{"formula": "orthorhombic K2Nb6P3S6", "sg": "Pmc2_1", "xc": "DFT (r2SCAN)", "unit cell volume (Z = 2) [Å³]": 666.4}
{"formula": "triclinic C14H14CdCl2N2O4", "sg": "P-1", "xc": "r2SCAN+rVV10", "unit cell volume (Z = 2) [Å³]": 761.5, "volume per atom [Å³]": 10.29}
{"formula": "monoclinic Si4SrY3", "sg": "Cm", "xc": "DFT (r2SCAN)", "unit cell volume (Z = 2) [Å³]": 367.3}
{"formula": "orthorhombic lanthanum vanadite", "sg": "Pnma", "xc": "DFT (r2SCAN)", "unit cell volume [Å³]": 241.0, "number of atoms in the cell": 20}
{"formula": "monoclinic IPbTe4Tl3Zr", "sg": "C2/c", "xc": "r2SCAN+rVV10", "unit cell volume (40 atoms) [Å³]": 1395}
{"formula": "monoclinic Mg2O4Zr", "sg": "C2/m", "xc": "DFT (r2SCAN)", "unit cell volume (14 atoms) [Å³]": 180.0}
{"formula": "tetragonal GeNbO8ScSi", "sg": "I-4m2", "xc": "SevenNet-l3i5 (machine-learned potential)", "unit cell volume [Å³]": 268.5, "number of formula units Z": 2}
{"formula": "orthorhombic BiIn2LiSSe", "sg": "Imm2", "xc": "hybrid DFT (HSE06)", "unit cell volume (Z = 2) [Å³]": 343.9}
{"formula": "tetragonal Ca2GdIn9", "sg": "I4/mmm", "xc": "DFT (r2SCAN)", "unit cell volume [Å³]": 1215, "number of atoms in the cell": 48}
{"formula": "cubic tantalum mononitride", "xc": "PET-OMATPES (a learned potential that was trained on r2SCAN), at its own relaxed structure and not DFT's", "unit cell volume (8 atoms) [Å³]": 85.44}
{"formula": "rhombohedral Al2CaSe4", "sg": "R-3m", "xc": "DFT (r2SCAN)", "unit cell volume (hexagonal axes, 21 atoms) [Å³]": 554.8}
{"formula": "La2Zn17", "sg": "R-3m", "xc": "PET-OMat-S (machine-learned potential)", "unit cell volume (hexagonal axes, Z = 3) [Å³]": 965.9, "volume per atom [Å³]": 16.95}